Calculated properties

Crystal; Space group; Theory; Remark; Result
ZnIn2Te4; I-4; DFT-r2SCAN; -; unit cell volume (Z = 2) 480.9 Å³
Be2Ti3C4; #166; DFT-r2SCAN; -; "unit cell volume (hexagonal axes) 243.5 Å³; number of formula units Z 3"
rutile vanadium dioxide; #136; PET-OMat-S (machine-learned potential); doubtful: it relaxed to a cell whose proportions differ from the given one's by over 8%; "unit cell volume (Z = 2) 61.81 Å³; volume per atom 10.30 Å³"
PbPt2I6; C2/m; r2SCAN+rVV10; -; "unit cell volume 692.5 Å³; number of atoms in the cell 18; volume per atom 38.47 Å³"